Calculated properties

VTe (Cmcm) by PBEsol => unit-cell volume (Z = 4) 165.2 Å³
Pb$_{8}$Ru (P$\bar{6}$2m) by vdW-DF2 => unit cell volume (Z = 1) 298.6 Å³